Calculated properties

ordered CdTe0.25Se0.75 (space group Pmm2), (100) surface plane, outermost layer Cd2TeSe, subsurface Cd2Se2, from the bulk band edges
functional: r2SCAN+rVV10
valence band maximum below the vacuum level: 5.7 eV